DFT results

Compound  Symmetry  Case  Functional  Calculated min. direct gap [eV]
C2H6Hg2O6Se2  C2/c  at 6 GPa  HSE06+D3  3.200
MgZn5S3Se3  P3m1  +2.4% biaxial strain in the (0001) plane  r²SCAN  2.177
Al<sub>4</sub>N<sub>3</sub>P  P-43m, No. 215  at 16 GPa  HSE  0.599
CaZnOTe  P6<sub>3</sub>mc, No. 186  -  GGA-PBEsol  1.556